DFT results

## C₁₉H₁₈OS (space group P-1)
r2SCAN with spin–orbit coupling results
magnitude of the valence-band spin splitting: 0.00 meV
spin-splitting parameter α of the valence band: 0.00 eV Å
conduction-electron spin splitting: 0.00 meV
conduction-band spin-splitting coefficient α: 0.00 eV Å

## Ga₅PSb₄ (space group I-4), external pressure of 3 GPa
DFT (PBEsol) results
cell volume per atom: 25 Å³/atom

## HfTiZnIn (space group P4mm)
DFT (r2SCAN) results
CIELAB lightness L*: 76
a* coordinate in CIELAB color space: 1
colour coordinate b*: 2
CIELAB chroma C*: 3

## LuCo2Ge2 (space group I4/mmm)
hybrid DFT (HSE06) results
lowest optical phonon frequency at Γ (imaginary shown as negative): 108.8 1/cm

## Sc₄Zr₂In₂ON (space group I4/mmm)
hybrid DFT (HSE06) results
bulk elastic modulus: 120 GPa

## LaTiSbO₆ (space group P312)
r2SCAN+U results
density: 5.47 g/cm^3
decomposition energy (negative if stable): 6 meV per atom

## AgIn5S8 (space group F-43m), Ag vacancy
hybrid DFT (HSE06) results
trap level Et − Ev (3+/-): 0.46 eV
trap depth Ec − Et (3+/-): 0.49 eV

## HgTaS₂ (space group R-3m)
r2SCAN+rVV10 results
intraband plasma frequency: 4.02 eV
√⟨v_F²⟩: 5.70 ×10⁵ m/s
ρ0 × λ: 18.4 ×10⁻¹⁶ Ω m²
ħω_p,min: 2.14 eV
highest plasma frequency ωp in any direction: 4.69 eV
resistivity × MFP along the best axis: 13.9 ×10⁻¹⁶ Ω m²

## Zn₃As₂ (space group R-3c)
DFT (PBEsol) results
DOS within ~0.2 eV of EF: 0.069 states/eV per atom

## Ba₃CrNp₂O₉ (space group P-3m1)
DFT (r2SCAN) results
distance to the convex hull: 4 meV per atom
cohesive energy of the solid: 6.12 eV per atom
density: 7.86 g/cm^3
formation enthalpy with spin-orbit coupling: -3.209 eV per atom

## C₁₀H₁₀O₄S₂ (space group P-1), external pressure of 6 GPa
rVV10 results
remark: doubtful
CBM effective mass: 1.91 m₀

## Hf₂MoSi₂ (space group P4/mbm)
DFT (r2SCAN) results
DOS within ~0.2 eV of EF: 0.291 states/eV per atom

## Ba3Ni2O6 (space group R-3c)
r2SCAN+U results
remark: the magnetic order is undecided
total magnetic moment per atom: 0.2 Bohr magnetons per atom

## Dy₃ScAlS₇ (space group P6₃)
r2SCAN+rVV10 results
formation energy from the elements: -2.1 eV per atom

## KH₂PO₄ (space group Fdd2)
DFT (r2SCAN) results
CBM effective mass: 0.52 m₀

## Sr₂SnIrO₆ (space group P2₁/c)
DFT (r2SCAN) results
G: 70.4 GPa
Young's modulus: 186 GPa
negative ratio of transverse to axial strain: 0.32
density: 7.54 g/cm^3
bulk modulus: 173 GPa
A^U: 0.18

## glassy SiN₀.₅₈₇ (mass density 2.671 g cm⁻³)
r2SCAN with HSE06's shift results
remark: a learned potential made the glass; this method failed a lab check: refractive index
refractive index at a wavelength of 633 nm: 3.227

## CaAl₂As₂ (space group R-3m)
DFT (r2SCAN) results
average LO phonon energy: 34 meV

## RhAl2Si2 (space group C2/m)
DFT (r2SCAN) results
bulk elastic modulus: 135 GPa

## Al₃PSb₂ (space group I-4m2), external pressure of 3 GPa
PBEsol+D3 results
calculated VBM–CBM gap: 0.8 eV

## VO(PO₄) (space group P4/n), for T = 300 K
r2SCAN+rVV10 results
median mean free path (MFP) of heat-conducting phonons: 12 nm
v_median of heat-carrying phonons: 3.2 km s⁻¹
median relaxation time of heat-carrying phonons: 4.0 ps

## BiSbTe₃ (space group P2₁/m)
r2SCAN with spin–orbit coupling results
remark: The undoped crystal's own electrons and holes change the coefficient by 10 μV/K or more up to 10¹⁸ per cm³ at 300 K, up to 10²⁰ at 600 K and up to 10²⁰ at 900 K, and the second set's often at heavier doping and lower temperature too. Those values, of which some even have their sign reversed, hang on the gap, and on giving electrons and holes the same relaxation time. r2SCAN usually makes a gap too narrow. HSE06 gives these bands a gap of 0.33 eV
undoped Seebeck coefficient at 300 K: -70 μV K⁻¹
undoped Seebeck coefficient at 600 K: -37 μV K⁻¹
undoped Seebeck coefficient at 900 K: -22 μV K⁻¹

## LaY2Sn (space group P4/mmm)
DFT (r2SCAN) results
electron occupation of the 5s subshell per tin atom: 1.3
normalized first moment of the occupied Sn 5s projected density of states about EF: -7.46 eV
electron occupation of the 5p subshell per tin atom: 3.1
normalized first moment of the occupied Sn 5p projected density of states about EF: -2.24 eV

## hexagonal GaN, Zn_{Ga}–V_{Ga} pair
hybrid DFT (HSE06) results
remark: Zn_Ga–v_Ga can rearrange into a lower defect; another spin is within 0.1 eV
net spin moment at charge -1: 3 Bohr magnetons

## W₅Se₄S₆ (space group R3m)
hybrid DFT (HSE06) results
calculated VBM–CBM gap: 1.3 eV

## YSc₂Zn₃ (space group P4/mmm)
DFT (r2SCAN) results
average Bader volume per Y atom: 17.2 Å³
average Bader volume per Sc atom: 12.5 Å³
average Bader volume per Zn atom: 25.5 Å³

## C₇H₇ClCoN₂O₄ (space group C2/c)
r2SCAN+rVV10 results
Co atomic magnetic moment μ(Co): 2.56 Bohr magnetons
Cl atomic magnetic moment μ(Cl): 0.08 Bohr magnetons

## La₂MnCo₃P₄ (space group P-4m2)
DFT-LDA results
remark: doubtful: it includes the strain energy of another functional's geometry
formation energy from the elements: -1.1 eV per atom

## PdC₁₀N₂H₁₀I₂ (space group C2/m)
r2SCAN+rVV10 results
average Bader volume per N atom: 11.6 Å³
average Bader volume per H atom: 6.6 Å³
average Bader volume per Pd atom: 21.4 Å³
average Bader volume per C atom: 10.8 Å³
average Bader volume per I atom: 49.1 Å³

## TlPuGeS₄ (space group P-1)
r2SCAN+rVV10 shifted to the HSE06 gap results
index of refraction at 52° to the b-axis for a wavelength of 589 nm: 2.43
index of refraction at 38° to the b-axis for a wavelength of 589 nm: 2.50
refractive index at 589 nm in a direction 29° from the a axis: 2.55

## glassy Ge-Te-Se (29 at.% Te and 22 at.% Se, balance Ge)
r2SCAN+rVV10 results
remark: a learned potential made the glass
isochoric specific heat capacity from harmonic phonons at 100 K: 0.207 J/g·K
isochoric specific heat capacity from harmonic phonons at 150 K: 0.240 J/g·K
isochoric specific heat capacity from harmonic phonons at 200 K: 0.255 J/g·K
isochoric specific heat capacity from harmonic phonons at 250 K: 0.262 J/g·K
isochoric specific heat capacity from harmonic phonons at 300 K: 0.267 J/g·K
isochoric specific heat capacity from harmonic phonons at 400 K: 0.271 J/g·K

## HfO₂ (space group Pca2₁), Na_{Hf} center
hybrid DFT (HSE06) results
trap level Et − Ev (-/3-): 1.50 eV
trap depth Ec − Et (-/3-): 4.59 eV